Simulation summary

RhCuAl2 (space group Cmme), (110) surface by DFT-r2SCAN -> E_ad of O using r²SCAN -1.123 eV, adsorption energy of OOH calculated with the r²SCAN functional 2.83 eV, difference in adsorption energy (O minus OOH) at the r2SCAN level -3.96 eV
AgTe3 (space group Im-3m), (100) slab, slab: large by DFT-r2SCAN -> E_ad of O using r²SCAN 2.13 eV, adsorption energy of OH calculated with the r²SCAN functional 1.07 eV, difference in adsorption energy (O minus OH) at the r2SCAN level 1.06 eV